DFT results

- Ca2 F2 S1 (P3̄m1, #164): RPA@r2SCAN formation energy -3.5 eV/atom
- Co3 Nb2 Rh3 (Pmmm, #47): r²SCAN formation energy -0.3 eV/atom